First-principles data

1. monoclinic magnesium tin nitride [Cm]: r2SCAN conventional cell volume (Z = 4) 223.7 Å³
2. Zr4Te3Se [C2]: PET-OMat-S (machine-learned potential) volume of the conventional unit cell (16 atoms) 373.4 Å³